Calculated properties

1. Ti2Sn3 (space group Cmce, orthorhombic): the learned potential PET-MAD, at its own relaxed structure and not DFT's equilibrium volume predicted by a machine-learned interatomic potential 20.89 Å^3/atom, E_f (MLIP energies, MLIP-relaxed geometries) -0.308 eV per atom, energy relative to competing phases from a machine-learning potential at its own optimized geometries -10 meV per atom